Co₂Si₃ (space group No. 116) | DFT (r2SCAN) | E_form: -0.2 eV/atom
Cd₂Zn₅I₁₂ (space group No. 11) | r²SCAN+rVV10 | E_form: -0.6 eV/atom
K₃Y₂RhO₆ (space group No. 12) | DFT (r2SCAN) | E_form: -2.4 eV/atom
Mn2Pt4Zn3 (space group C2/m) | DFT (r2SCAN) | E_form: -0.6 eV/atom
Cu₃FeSe₄ (space group No. 215) | hybrid DFT (HSE06) | E_form: -0.3 eV/atom
Ba2HgWO6 (space group I4/m) | DFT (r2SCAN) | E_form: -2.4 eV/atom
LiAgAl₂Te₄ (space group No. 7) | DFT (r2SCAN) | E_form: -0.6 eV/atom
TiPt2SSe5 (space group P3m1) | DFT (LDA) (remark: doubtful: it includes the strain energy of another functional's geometry) | E_form: -0.6 eV/atom